First-principles data

When Ta$_3$MnFe$_4$Sb$_4$ in P$\bar{4}$3m is calculated with DFT (r2SCAN), the total spin moment per formula unit is 0.00 μB. When Fe4CoGa2 in R-3m is calculated with DFT (r2SCAN), the total spin moment is 11.41 μB/formula unit. When Sc$_2$Sn$_2$O$_7$ in P2$_1$/c is calculated with DFT (r2SCAN), the net magnetic moment is 0.00 μB/formula unit. When MnZn in Pm$\bar{3}$m is calculated with DFT-PBE (remark: other calculations of this phase find no net moment), the magnetic moment per formula unit is 2.83 μB.